Computed values

With r2SCAN+D4, we obtain for RaP2O6 [P-31m] a softest optical mode frequency at q = 0 (negative if unstable) of 90.47 cm^-1, an average ε_∞ of 3.120, a directionally averaged long-wavelength refractive index of 1.766 and a birefringence Δn (n_e − n_o) of 0.010. With r²SCAN, we obtain for AcSBr [P4/nmm] (-2.4% uniaxial strain parallel to [001]) a softest optical mode frequency at q = 0 (negative if unstable) of 64.30 cm^-1, an average ε_∞ of 4.465, a directionally averaged long-wavelength refractive index of 2.113 and a birefringence Δn (n_e − n_o) of -0.097. Calculations on LiZn2GaAl [I-4m2] with vdW-DF-C09 yield a softest optical mode frequency at q = 0 (negative if unstable) of 89.25 cm^-1. Calculations on Ag2ScGe [P4/mmm] with PBEsol yield a softest optical mode frequency at q = 0 (negative if unstable) of 72.36 cm^-1.